Q: What does r²SCAN give for CsAgRu2O8 in R-3, rhombohedral?
A: The field gradient Vzz (Cs) is 3.13 ×10²¹ V/m², the field gradient's asymmetry (Cs) is 0.00, the quadrupole coupling size (Cs) is 0.260 MHz, the highest NQR line (Cs) is 0.056 MHz, the field gradient Vzz (Ag) is 0.64 ×10²¹ V/m² and the field gradient's asymmetry (Ag) is 0.00.

Task: estimate the GGA-PBEsol result for MoSi4C5 in R3m, rhombohedral.
Answer: volume 10.8 Å³/atom

Q: What does r²SCAN give for the (10-12) surface plane of EuCuAs in P6_3/mmc, hexagonal (top layer CuAs, then 2 Eu)?
A: The surface energy is 0.91 J/m2.

Task: estimate the r²SCAN result for Ti6AuZn5 in Cmmm.
Answer: nearest neighbours (Ti–Zn) 2.78 Å and nearest neighbours (Au–Zn) 2.81 Å

Task: estimate the r²SCAN+rVV10 result for amorphous aluminum hafnium oxide (Hf/(Al+Hf) = 0.36) (remark: a learned potential made the glass).
Answer: mean Born charge (Al) 2.89 e, mean Born charge (Hf) 4.67 e and mean Born charge (O) -2.10 e

Q: What does r²SCAN+D3(BJ) give for Hf2TiSe3S3 in P1, triclinic (1.5 GPa)?
A: The lowest optical phonon at the zone centre (negative if imaginary) is 60.05 cm⁻¹.

Q: What does PBEsol+DMFT give for the (001) surface plane of Pt5NiCu6 in Immm, orthorhombic (d_slab = 5.7 Å)?
A: The largest lasting moment of a d shell in the paramagnet is 0.727 μB and the largest instantaneous moment of a d shell is 1.038 μB.

Task: estimate the r²SCAN result for Zr2AuGa2 in C2/m, monoclinic.
Answer: states at the Fermi level 0.35 per eV per atom

Q: What does r²SCAN + SOC give for electrons as charge carriers in GaNb3O9 in Pmc2_1, orthorhombic?
A: The highest power factor over relaxation time (300 K) is 12 ×10¹⁰ W/(m K² s), the highest power factor over relaxation time (600 K) is 25 ×10¹⁰ W/(m K² s) and the highest power factor over relaxation time (900 K) is 32 ×10¹⁰ W/(m K² s).

Task: estimate the r²SCAN result for TiPt8Cu2 in C2/m, monoclinic.
Answer: interband ε2 (0.5 eV) 112, interband ε2 (0.75 eV) 82, interband ε2 (1 eV) 72, interband ε2 (1.25 eV) 60, interband ε2 (1.5 eV) 49 and interband ε2 (2 eV) 36

Task: estimate the r²SCAN result for SrMn3P2 in C2/m.
Answer: formation energy -0.70 eV/atom

Task: estimate the r²SCAN shifted to the HSE06 gap result for ordered Na0.5Li0.5PdF3 in R3, rhombohedral.
Answer: refractive index at 589 nm (across c) 1.79 and refractive index at 589 nm (along c) 1.83

Task: estimate the PBEsol+D3(BJ) result for ordered GaSe0.75S0.25 in Cm, monoclinic (Cm ordering, 44% unlike pairs).
Answer: calculated band gap 1.08 eV

Q: What does r²SCAN give for BaPuAu2Sn2 in P-3m1, trigonal?
A: The states at Fermi level with spin-orbit coupling is 0.49 per eV per atom.

Task: estimate the r²SCAN with HSE06 band edges result for H_i in scheelite calcium wolframate (optimal growth conditions for forming the defect) (remark: further charges may be stable).
Answer: formation energy with Fermi level at valence band top (charge +1) -1.80 eV, formation energy with Fermi level at valence band top (charge 0) 2.42 eV and formation energy with Fermi level at valence band top (charge -1) 6.57 eV

Q: What does r²SCAN+rVV10 give for hexagonal Ti (0001) on top of orthorhombic Ca2Sn (100) (remark: this method failed a lab check: work of separation)?
A: The work of separation is 1.59 J/m².

Task: estimate the r²SCAN result for Mg6Ag5Au in Cmmm, orthorhombic.
Answer: formation energy -0.28 eV/atom

Task: estimate the r²SCAN result for HfTi2Rh in Immm.
Answer: states at the Fermi level 0.77 per eV per atom

Q: What does r²SCAN give for the (10-11) surface of Ac2Pd6Si in R-3m?
A: The work function is 3.54 eV.

Q: What does r²SCAN+U give for CsPu2Cl6 in C2/m, monoclinic?
A: The formation energy is -2.40 eV/atom.

Q: What does r²SCAN+rVV10 with HSE06 band edges give for Ni_Sn in CdSnSbP in Cc, monoclinic (optimal growth conditions for forming the defect)?
A: The formation energy with Fermi level in mid gap is 1.98 eV.

Q: What does r²SCAN + SOC give for holes in InO(OH) in Pmn21?
A: The Seebeck coefficient at 600 K (doping 1e+18 per cm³) is 852 μV/K, the Seebeck coefficient at 600 K (doping 1e+19 per cm³) is 654 μV/K, the Seebeck coefficient at 600 K (doping 1e+20 per cm³) is 457 μV/K and the Seebeck coefficient at 600 K (doping 1e+21 per cm³) is 271 μV/K.

Task: estimate the r²SCAN+rVV10 result for Rb4KCuSb2 in R-3m.
Answer: field gradient Vzz (K) -0.052 ×10²¹ V/m², field gradient's asymmetry (K) 0.00, quadrupole coupling size (K) 0.076 MHz, highest NQR line (K) 0.038 MHz, field gradient Vzz (Cu) -8.49 ×10²¹ V/m² and field gradient's asymmetry (Cu) 0.00

Task: estimate the r²SCAN+rVV10 result for amorphous Si19In14As7Se60 (remark: a learned potential made the glass; this method failed its lab check; its conductivities tend to be low).
Answer: Allen-Feldman thermal conductivity (600 K) 0.152 W/(m K)

Task: estimate the GGA-PBEsol result for HfTiRuN3 in I4mm, tetragonal.
Answer: resistivity times mean free path, ρλ (along c) 62.87 10⁻¹⁶ Ω m²

Task: estimate the r²SCAN result for the 189Os nuclear gamma resonance (NGR) spectrum of Rb5OsO6 in C2/m, monoclinic.
Answer: isomer shift against a source of ¹⁸⁹Ir (Os) -1.65 mm/s

Q: What does r²SCAN0 give for AgIrF7 in Pnma, orthorhombic?
A: The calculated least direct gap is 3.13 eV, the density is 5.16 g/cm³ and the energy above competing phases is -7 meV/atom.

Q: What does LDA give for CdSnS3 in R-3?
A: The calculated band gap is 0.31 eV.

Q: What does HSE06 give for a two-dimensional structure of SnHfSe3 in P2_1/m, monoclinic (number of layers: 1)?
A: The calculated smallest direct gap is 0.947 eV.

Task: estimate the r²SCAN result for La4CuIn3 in P4/mmm, tetragonal.
Answer: formation energy -0.51 eV/atom

Task: estimate the r²SCAN result for TiNb3Ni12 in Pmm2, orthorhombic.
Answer: bulk modulus 226 GPa

Q: What does HSE06 + SOC give for electrons as charge carriers in manganese tetraphosphide in Cc, monoclinic?
A: The Seebeck coefficient at 600 K (doping 1e+18 per cm³) is -737 μV/K, the Seebeck coefficient at 600 K (doping 1e+19 per cm³) is -538 μV/K, the Seebeck coefficient at 600 K (doping 1e+20 per cm³) is -340 μV/K and the Seebeck coefficient at 600 K (doping 1e+21 per cm³) is -144 μV/K.